Formula	Symmetry	System	Functional	Result
La2MgCo9	R3m	-	DFT (r2SCAN)	Drude plasma frequency 2.37 eV; square root of the mean-square Fermi velocity 1.83 ×10⁵ m/s; ρ·λ 21.2 ×10⁻¹⁶ Ω m²; lowest plasma frequency ωp 2.25 eV; maximum Drude plasma frequency 2.42 eV; resistivity–mean free path product along the best axis 19.5 ×10⁻¹⁶ Ω m²
Hg4Zn2S3Se3	#156	-	DFT (PBEsol)	atomic volume 24.9 A^3/atom
Cd3AsBrCl2	Pm	-	DFT (r2SCAN)	r2SCAN-calculated gap in the absence of spin-orbit effects 1.27 eV
Hg4AgAl3	#123	-	vdW-DF3-opt1	mean density of states in a window of roughly ±0.2 eV centred on EF 0.359 states/eV per atom
AgCuRuO4	Imma	-	DFT (r2SCAN)	ratio of bulk to shear moduli (K/G) 4.47; longitudinal sound velocity vL 5.05 km/s; transverse sound velocity 2.10 km/s; average sound velocity 2.37 km/s; ΘD 308 K; glass limit of κ_lat 0.98 W/mK
Sr6AgZn2	#12	-	DFT (r2SCAN)	volume magnetization μ0M 0.011 T; spin polarisation at the Fermi level -9 %
CsSeS	P-1	-	r2SCAN+rVV10 shifted to the HSE06 gap	zero-frequency electronic refractive index 2.15; optical permittivity ε_opt 4.64; refractive index at 589 nm 2.29; long-wavelength refractive-index anisotropy 0.691; refractive-index anisotropy at 589 nm 0.916; lowest photon energy with direct absorption coefficient α_dir ≥ 1 μm⁻¹ 1.81 eV
K7(O2)6Cl	#148	-	DFT (r2SCAN)	NN O–O separation 1.33 Å; shortest K–O bond length 2.76 Å; shortest K–Cl bond length 3.15 Å
CdSb2O6	#162	negative charge carriers (e⁻)	r2SCAN + spin-orbit coupling	maximum S²σ/τ at 300 K 2.1 ×10¹⁰ W/(m K² s); maximum S²σ/τ at 600 K 5.9 ×10¹⁰ W/(m K² s); maximum S²σ/τ at 900 K 11 ×10¹⁰ W/(m K² s)
ZnInGaTe2Se2	#1	hole carriers	r2SCAN + spin-orbit coupling	maximum S²σ/τ at 300 K 7.6 ×10¹⁰ W/(m K² s); maximum S²σ/τ at 600 K 24 ×10¹⁰ W/(m K² s); maximum S²σ/τ at 900 K 39 ×10¹⁰ W/(m K² s)
ZrCrSi2	#55	-	the learned potential PET-OMATPES, at its own relaxed structure and not DFT's	mean atomic volume of the MLFF-optimized structure 14.70 A^3/atom; ML-potential energy of formation for structures optimised with the same potential -0.604 eV per atom; ΔE_MLIP vs. competing phases (all phases MLIP-relaxed) 52 meV atom⁻¹
Mn4Al3	#12	-	DFT (r2SCAN)	largest magnetic moment from the spin density integrated over an atomic sphere 3.48 μ_B